1. Mg2MnAl3S8 in R-3m: r2SCAN (remark: metallic, and in good metals electrons carry most of the heat) Pugh ratio (K/G) 3.52, longitudinal wave speed c<sub>L</sub> 6.50 km/s, transverse sound velocity 2.95 km/s, mean acoustic wave velocity 3.33 km/s, Debye temperature θ<sub>D</sub> 371 K, theoretical minimum κ<sub>L</sub> 0.97 W/(m K)
2. CHCl3 in Pnma: r2SCAN+rVV10 Pugh ratio (K/G) 1.75, longitudinal wave speed c<sub>L</sub> 2.90 km/s, transverse sound velocity 1.65 km/s, mean acoustic wave velocity 1.84 km/s, Debye temperature θ<sub>D</sub> 204 K, theoretical minimum κ<sub>L</sub> 0.48 W/(m K)
3. monoclinic NdMoReO<sub>8</sub> in P2<sub>1</sub>/c: r2SCAN Pugh ratio (K/G) 1.48, longitudinal wave speed c<sub>L</sub> 3.18 km/s, transverse sound velocity 1.89 km/s, mean acoustic wave velocity 2.10 km/s, Debye temperature θ<sub>D</sub> 243 K, theoretical minimum κ<sub>L</sub> 0.59 W/(m K)
4. triclinic C<sub>19</sub>H<sub>25</sub>NO<sub>8</sub> in P1: r2SCAN+rVV10 Pugh ratio (K/G) 2.06, longitudinal wave speed c<sub>L</sub> 3.75 km/s, transverse sound velocity 2.03 km/s, mean acoustic wave velocity 2.27 km/s, Debye temperature θ<sub>D</sub> 326 K, theoretical minimum κ<sub>L</sub> 1.0 W/(m K)
5. rhombohedral GaS in R-3m: r2SCAN+rVV10 Pugh ratio (K/G) 1.59, longitudinal wave speed c<sub>L</sub> 4.13 km/s, transverse sound velocity 2.41 km/s, mean acoustic wave velocity 2.68 km/s, Debye temperature θ<sub>D</sub> 286 K, theoretical minimum κ<sub>L</sub> 0.64 W/(m K) [measured: GaS (hexagonal, P63/mmc): Debye temperature = 215 K]
6. monoclinic Ti<sub>4</sub>Co<sub>2</sub>Ga<sub>5</sub> in P2/m: r2SCAN (remark: metallic, and in good metals electrons carry most of the heat) Pugh ratio (K/G) 1.61, longitudinal wave speed c<sub>L</sub> 5.92 km/s, transverse sound velocity 3.45 km/s, mean acoustic wave velocity 3.83 km/s, Debye temperature θ<sub>D</sub> 464 K, theoretical minimum κ<sub>L</sub> 1.2 W/(m K)
7. tetragonal ScZrRuAl in P4mm: r2SCAN (remark: metallic, and in good metals electrons carry most of the heat) Pugh ratio (K/G) 1.91, longitudinal wave speed c<sub>L</sub> 5.90 km/s, transverse sound velocity 3.28 km/s, mean acoustic wave velocity 3.65 km/s, Debye temperature θ<sub>D</sub> 415 K, theoretical minimum κ<sub>L</sub> 1.0 W/(m K)
8. orthorhombic Ti<sub>2</sub>FeB<sub>2</sub> in Cmmm: r2SCAN (remark: metallic, and in good metals electrons carry most of the heat) Pugh ratio (K/G) 1.15, longitudinal wave speed c<sub>L</sub> 8.41 km/s, transverse sound velocity 5.34 km/s, mean acoustic wave velocity 5.87 km/s, Debye temperature θ<sub>D</sub> 800 K, theoretical minimum κ<sub>L</sub> 2.2 W/(m K)